Calculated properties

Calculations on CuGa5 [Cmmm] with r2SCAN yield an absorption of a small sphere in water (400 to 700 nm) of 5.4 μm²/μm³ and an absorption of a small sphere in water (700 to 1350 nm) of 1.6 μm²/μm³.

Calculations on Fd-3m Gd2Ti2O7(100) on P2/c InNbO4(010) with r2SCAN+rVV10 with HSE06 band edges (remark: 4f levels left out) yield a valence offset (film less substrate) of -0.792 eV and a conduction offset (film less substrate) of -1.17 eV.

Calculations on electrons in Ba3Bi2O8 [R-3m] with HSE06 + spin-orbit coupling yield a Seebeck coefficient at 600 K (doping 1e+18 per cm³) of -464 μV/K, a Seebeck coefficient at 600 K (doping 1e+19 per cm³) of -270 μV/K and a Seebeck coefficient at 600 K (doping 1e+20 per cm³) of -106 μV/K.

Calculations on monoclinic VRbS2 [C2/c] with r2SCAN+rVV10 shifted to the HSE06 gap yield a calculated onset above band gap of 0.01 eV, an onset of direct absorption at 10 per μm of 2.04 eV and an efficiency of an ideal solar cell 0.5 μm thick by direct absorption of 22.0 %.